## CsMoO$_3$F (P4bm)
HSE06 results
calculated minimum direct energy gap: 2.87 eV

## SrLaZnRuO$_6$ (Pc)
r2SCAN and HSE06 results
remark: signs depend on the cell's orientation
piezoelectric coefficient d$_{31}$: -1.1 pC/N
piezoelectric coefficient d$_{32}$: 0.4 pC/N
piezoelectric coefficient d$_{33}$: 1.2 pC/N
piezoelectric coefficient d$_{35}$: -1.0 pC/N